An O interstitial (O$_{\mathrm{i}}$) in CaCu$_{2}$O$_{4}$ in No. 88 (at the chemical potentials of the host's decomposition phases) was studied in r2SCAN with HSE06 band edges, where its E$_{f}$(q = +1, E$_{F}$ = E$_{VBM}$) equals 1.92 eV and its E$_{f}$(q = 0, E$_{F}$ = E$_{VBM}$) equals 2.67 eV.
Within r2SCAN+rVV10 with HSE06 band edges, a Cs monovacancy (V$_{\mathrm{Cs}}$) in Cs$_{2}$Ba$_{3}$Cu$_{2}$Sb$_{2}$S$_{10}$ in No. 12 (in the growth regime where the defect forms most readily) (remark: further charges may be stable) is found to have an E$_{f}$(q = -1, E$_{F}$ = E$_{VBM}$) of 1.34 eV.
Within r2SCAN with HSE06 band edges, a Cu interstitial (Cu$_{\mathrm{i}}$) in sulvanite-type copper niobium sulfide (in the growth regime where the defect forms most readily) is found to have an E$_{f}$(q = +1, E$_{F}$ = E$_{VBM}$) of -0.51 eV and an E$_{f}$(q = 0, E$_{F}$ = E$_{VBM}$) of 1.49 eV.
Within r2SCAN with HSE06 band edges, Si on Al's site in GaAl7N8 in Cm (site 4b at 0.25 0.25 0.5, in the growth that favours it most) (remark: further charges may be stable) is found to have an E$_{f}$(q = +1, E$_{F}$ = E$_{VBM}$) of -2.72 eV and an E$_{f}$(q = -1, E$_{F}$ = E$_{VBM}$) of 8.24 eV.
Within r2SCAN with HSE06 band edges, a Sr interstitial (Sr$_{\mathrm{i}}$) in SrBe$_{2}$N$_{2}$ in No. 140 (in the growth regime where the defect forms most readily) is found to have an E$_{f}$(q = +2, E$_{F}$ = E$_{VBM}$) of 0.84 eV, an E$_{f}$(q = +1, E$_{F}$ = E$_{VBM}$) of 3.35 eV, an E$_{f}$(q = 0, E$_{F}$ = E$_{VBM}$) of 6.30 eV and an E$_{f}$(q = -1, E$_{F}$ = E$_{VBM}$) of 9.79 eV.
Within r2SCAN+rVV10 with HSE06 band edges, O on As's site in Sr4As2O in I4/mmm (in the growth that favours it most) is found to have an E$_{f}$(q = 0, E$_{F}$ = E$_{VBM}$) of 1.85 eV, an E$_{f}$(q = -1, E$_{F}$ = E$_{VBM}$) of 3.69 eV and an E$_{f}$(q = -2, E$_{F}$ = E$_{VBM}$) of 6.00 eV.
A Zr-on-Y substitution (Zr$_{\mathrm{Y}}$) in hexagonal yttrium oxysulphide in No. 164 (in the growth regime where the defect forms most readily) was studied in r2SCAN with HSE06 band edges, where its E$_{f}$(q = +1, E$_{F}$ = E$_{VBM}$) equals -2.68 eV, its E$_{f}$(q = 0, E$_{F}$ = E$_{VBM}$) equals 0.82 eV and its E$_{f}$(q = -1, E$_{F}$ = E$_{VBM}$) equals 4.94 eV.
Within r2SCAN+rVV10 with HSE06 band edges, a Se-on-Te substitution (Se$_{\mathrm{Te}}$) in potassium tritelluride in No. 62 (growth environment most conducive to this defect, lattice site 4c (0.02, 0.25, 0.7)) is found to have an E$_{f}$(q = 0, E$_{F}$ = E$_{VBM}$) of 0.10 eV and an E$_{f}$(q = -1, E$_{F}$ = E$_{VBM}$) of 1.57 eV.
Within r2SCAN with HSE06 band edges, a Mg-on-Na substitution (Mg$_{\mathrm{Na}}$) in K$_{5}$Na$_{3}$Mo$_{4}$O$_{16}$ in No. 1 (1a position (0.7, 0.36, 0.08), optimal growth conditions for forming this defect) (remark: further charges may be stable) is found to have an E$_{f}$(q = +1, E$_{F}$ = E$_{VBM}$) of -3.51 eV, an E$_{f}$(q = 0, E$_{F}$ = E$_{VBM}$) of 0.61 eV and an E$_{f}$(q = -1, E$_{F}$ = E$_{VBM}$) of 7.37 eV.
Within r2SCAN with HSE06 band edges, a Zn monovacancy (V$_{\mathrm{Zn}}$) in CaZn(CO$_{3}$)$_{2}$ in No. 148 (in the growth regime where the defect forms most readily) (remark: further charges may be stable) is found to have an E$_{f}$(q = +2, E$_{F}$ = E$_{VBM}$) of 4.08 eV, an E$_{f}$(q = -1, E$_{F}$ = E$_{VBM}$) of 4.56 eV and an E$_{f}$(q = -2, E$_{F}$ = E$_{VBM}$) of 6.69 eV.
Within r2SCAN with HSE06 band edges, a C-on-Ge substitution (C$_{\mathrm{Ge}}$) in orthorhombic dicalcium germanide (in the growth regime where the defect forms most readily) is found to have an E$_{f}$(q = +2, E$_{F}$ = E$_{VBM}$) of 2.34 eV, an E$_{f}$(q = +1, E$_{F}$ = E$_{VBM}$) of 2.32 eV and an E$_{f}$(q = 0, E$_{F}$ = E$_{VBM}$) of 1.70 eV.
Within r2SCAN with HSE06 band edges, a N-on-O substitution (N$_{\mathrm{O}}$) in Ba$_{2}$Bi$_{2}$O$_{5}$ in No. 14 (2a position (0, 0, 0), optimal growth conditions for forming this defect) (remark: further charges may be stable) is found to have an E$_{f}$(q = +1, E$_{F}$ = E$_{VBM}$) of 2.57 eV, an E$_{f}$(q = 0, E$_{F}$ = E$_{VBM}$) of 3.42 eV and an E$_{f}$(q = -1, E$_{F}$ = E$_{VBM}$) of 4.62 eV.
Within r2SCAN+rVV10 with HSE06 band edges, Al vacancy in CuHg2AlTe4 in Pmn21 (in the growth that favours it most) (remark: further charges may be stable) is found to have an E$_{f}$(q = +1, E$_{F}$ = E$_{VBM}$) of 1.58 eV, an E$_{f}$(q = -1, E$_{F}$ = E$_{VBM}$) of 1.86 eV, an E$_{f}$(q = -2, E$_{F}$ = E$_{VBM}$) of 2.09 eV and an E$_{f}$(q = -3, E$_{F}$ = E$_{VBM}$) of 2.55 eV.
Within r2SCAN with HSE06 band edges, O vacancy in Lu4Zr3O12 in P1 (site 1a at 0.57 0.12 0.46, in the growth that favours it most) (remark: further charges may be stable) is found to have an E$_{f}$(q = +2, E$_{F}$ = E$_{VBM}$) of -6.93 eV, an E$_{f}$(q = +1, E$_{F}$ = E$_{VBM}$) of -3.16 eV, an E$_{f}$(q = 0, E$_{F}$ = E$_{VBM}$) of 1.04 eV, an E$_{f}$(q = -1, E$_{F}$ = E$_{VBM}$) of 6.03 eV and an E$_{f}$(q = -2, E$_{F}$ = E$_{VBM}$) of 11.27 eV.
Within r2SCAN with HSE06 band edges, a S-on-P substitution (S$_{\mathrm{P}}$) in CdAsP in No. 24 (in the growth regime where the defect forms most readily) is found to have an E$_{f}$(q = +1, E$_{F}$ = E$_{VBM}$) of 0.33 eV, an E$_{f}$(q = 0, E$_{F}$ = E$_{VBM}$) of 1.46 eV and an E$_{f}$(q = -1, E$_{F}$ = E$_{VBM}$) of 3.26 eV.
Within r2SCAN with HSE06 band edges, a S monovacancy (V$_{\mathrm{S}}$) in roquesite (copper indium sulfide) (in the growth regime where the defect forms most readily) is found to have an E$_{f}$(q = 0, E$_{F}$ = E$_{VBM}$) of 1.03 eV and an E$_{f}$(q = -1, E$_{F}$ = E$_{VBM}$) of 2.64 eV.
An Ag-on-Zr substitution (Ag$_{\mathrm{Zr}}$) in polar orthorhombic zirconium dioxide (in the growth regime where the defect forms most readily) was studied in r2SCAN with HSE06 band edges, where its E$_{f}$(q = -1, E$_{F}$ = E$_{VBM}$) equals 5.22 eV, its E$_{f}$(q = -2, E$_{F}$ = E$_{VBM}$) equals 7.23 eV and its E$_{f}$(q = -3, E$_{F}$ = E$_{VBM}$) equals 10.13 eV.
A Zn antisite on the Sr site (Zn$_{\mathrm{Sr}}$) in SrZnPF in No. 129 (in the growth regime where the defect forms most readily) was studied in r2SCAN with HSE06 band edges, where its E$_{f}$(q = 0, E$_{F}$ = E$_{VBM}$) equals 2.91 eV, its E$_{f}$(q = -1, E$_{F}$ = E$_{VBM}$) equals 3.97 eV and its E$_{f}$(q = -2, E$_{F}$ = E$_{VBM}$) equals 5.36 eV.
A Bi-on-Pb substitution (Bi$_{\mathrm{Pb}}$) in Pb$_{3}$ZrTi$_{2}$O$_{9}$ in No. 8 (2a position (0, 0, 0), optimal growth conditions for forming this defect) was studied in r2SCAN with HSE06 band edges (remark: further charges may be stable), where its E$_{f}$(q = +1, E$_{F}$ = E$_{VBM}$) equals -1.81 eV.
Mg on In's site in AgIn3P2Se2 in P-4m2 (site 2f at 0.5 0.5 0.26, in the growth that favours it most) was studied in r2SCAN+rVV10 with HSE06 band edges, where its E$_{f}$(q = 0, E$_{F}$ = E$_{VBM}$) equals 1.55 eV and its E$_{f}$(q = -1, E$_{F}$ = E$_{VBM}$) equals 1.61 eV.
Within r2SCAN with HSE06 band edges, a Zn monovacancy (V$_{\mathrm{Zn}}$) in calcium zinc oxysulfide in No. 186 (in the growth regime where the defect forms most readily) is found to have an E$_{f}$(q = +4, E$_{F}$ = E$_{VBM}$) of 1.11 eV, an E$_{f}$(q = +3, E$_{F}$ = E$_{VBM}$) of 1.18 eV, an E$_{f}$(q = +2, E$_{F}$ = E$_{VBM}$) of 1.49 eV, an E$_{f}$(q = +1, E$_{F}$ = E$_{VBM}$) of 2.60 eV, an E$_{f}$(q = 0, E$_{F}$ = E$_{VBM}$) of 3.04 eV and an E$_{f}$(q = -1, E$_{F}$ = E$_{VBM}$) of 4.15 eV.
An As interstitial (As$_{\mathrm{i}}$) in SbAsSe$_{3}$ in No. 62 (in the growth regime where the defect forms most readily) was studied in r2SCAN+rVV10 with HSE06 band edges (remark: further charges may be stable), where its E$_{f}$(q = +3, E$_{F}$ = E$_{VBM}$) equals -0.37 eV and its E$_{f}$(q = +1, E$_{F}$ = E$_{VBM}$) equals 1.23 eV.
Within r2SCAN with HSE06 band edges, a Mo antisite on the Mg site (Mo$_{\mathrm{Mg}}$) in double perovskite Ba$_{2}$MgMoO$_{6}$ (in the growth regime where the defect forms most readily) (remark: further charges may be stable) is found to have an E$_{f}$(q = +4, E$_{F}$ = E$_{VBM}$) of -12.42 eV and an E$_{f}$(q = +3, E$_{F}$ = E$_{VBM}$) of -9.50 eV.
A Mn-on-Sc substitution (Mn$_{\mathrm{Sc}}$) in CaSc$_{2}$TiO$_{6}$ in No. 146 (3a position (0, 0, 0.22), optimal growth conditions for forming this defect) was studied in r2SCAN with HSE06 band edges (remark: further charges may be stable), where its E$_{f}$(q = +2, E$_{F}$ = E$_{VBM}$) equals -3.37 eV, its E$_{f}$(q = +1, E$_{F}$ = E$_{VBM}$) equals -2.69 eV, its E$_{f}$(q = -1, E$_{F}$ = E$_{VBM}$) equals 3.60 eV and its E$_{f}$(q = -2, E$_{F}$ = E$_{VBM}$) equals 9.39 eV.